Q: What does r2SCAN+rVV10 give for (CF4)(NOF3) (P1)?
A: The net moment is 0.00 μB/formula unit.

Q: What does LDA+U give for CuH₄O₄V (P1̄) (remark: another spin order may be lower)?
A: The net moment is 2.0 μB/formula unit.

Task: estimate the r2SCAN result for Al₆In₅O₁₈Sc (Cm).
Answer: net moment 0.00 μB/formula unit

Task: estimate the TPSSh result for nickel metavanadate (C2/m) (remark: other calculations of this phase find no net moment).
Answer: net moment 2.00 μB/formula unit

Q: What does r2SCAN give for O₄Sc₄Se₃ (Amm2)?
A: The net moment is 0.00 μB/formula unit.

Q: What does SCAN+rVV10 give for yttrium orthoferrite (R3̄c) (remark: other calculations of this phase find no net moment)?
A: The net moment is 4.92 μB/formula unit.

Q: What does r2SCAN give for Pb3Ti2O7 (I4/mmm)?
A: The net moment is 0.00 μB/formula unit.

Task: estimate the HSE06+D3 result for Ag2InAlTe4 (I-4).
Answer: net moment 0.00 μB/formula unit

Q: What does r2SCAN give for NaRh6In5 (C2/m)?
A: The net moment is 0.00 μB/formula unit.

Task: estimate the r2SCANh result for manganese tetrafluoride (I4₁md).
Answer: net moment 3.0 μB/formula unit

Q: What does r2SCAN give for ZrFeRuSn (F-43m)?
A: The net moment is 0.00 μB/formula unit.

Task: estimate the r2SCAN result for CaHMnP (P4/nmm).
Answer: net moment 0.00 μB/formula unit

Task: estimate the r2SCAN result for OZr₃ (Cmmm).
Answer: net moment 0.00 μB/formula unit

Q: What does r2SCAN give for Ta5Ga2N (I4/mmm)?
A: The net moment is 0.00 μB/formula unit.

Q: What does r2SCAN+rVV10 give for Sb3O5F4 (C2/c)?
A: The net moment is 0.00 μB/formula unit.

Task: estimate the r2SCAN result for Al₅CuZr₃ (P3̄m1).
Answer: net moment 0.00 μB/formula unit